Simulation summary

r2SCAN predicts that cubic Cu1 Pd1 Pt1 Ru1 (F-43m, cubic) has a volume of the conventional unit cell (16 atoms) of 232.0 Å³.